Computed values

With DFT-r2SCAN, we obtain for Hf12N13 in P31m a unit cell volume (75 atoms) of 897.8 Å³.
With DFT-r2SCAN, we obtain for TiZr3O8 in I-42m a unit cell volume of 265.9 Å³ and a number of atoms in the cell of 24.
With MACE-MPA-0 (machine-learned potential), we obtain for Sn2Ir2Zn in P-3m1 a unit-cell volume of 92.35 Å³ and a number of formula units Z of 1.
Calculations on VZnO3 in Pnma with DFT-PBEsol yield a unit-cell volume of 188.6 Å³ and a number of formula units Z of 4.
With DFT-r2SCAN, we obtain for Co2GeO6 in C2/m a volume of the unit cell (Z = 2) of 168.8 Å³ and a volume per atom of 9.380 Å³.
Calculations on SiC3 in P63mc with DFT-r2SCAN yield a volume of the conventional unit cell (8 atoms) of 88.64 Å³.
With DFT-r2SCAN, we obtain for CuNi in C2/m a unit cell volume (Z = 4) of 87.36 Å³.
Calculations on HfGeTe in P4/nmm with r²SCAN+rVV10 yield a cell volume V (6 atoms) of 137.2 Å³.